Simulation summary

TeSe2 in P21 was studied in r2SCAN+rVV10, where its upper-bound estimate of the polarization reversal barrier E_b equals 12.3 meV per atom, its potential-well depth of the polar phase (upper limit) equals -5.1 meV per atom, its upper limit on the intrinsic ferroelectric switching field E_sw equals 2.0 MV/cm and its excess energy of the non-polar reference phase over the polar crystal equals 12.3 meV per atom.

ordered In0.5Ga0.5Sn in P4/mmm was studied in DFT-r2SCAN (remark: elastically unstable), where its C11 equals 46.7 GPa, its C12 equals 52.1 GPa, its C13 equals 47.9 GPa, its C33 equals 46.7 GPa, its C44 equals 3.5 GPa and its C66 equals 17.2 GPa.

InCa3N3 in P63/m was studied in DFT-r2SCAN, where its modulus of elasticity in shear equals 52.2 GPa, its Young's modulus of elasticity equals 129 GPa, its Poisson's ratio ν equals 0.23, its mass per unit volume equals 3.82 g/cm³, its bulk modulus equals 80.2 GPa and its universal elastic anisotropy index equals 0.02.

SnZnCl6 in R-3 ((0001) biaxial strain, ε = +3%) was studied in DFT-HSE06, where its ε_⊥ (normal to the (0001) plane) equals -1.704 %.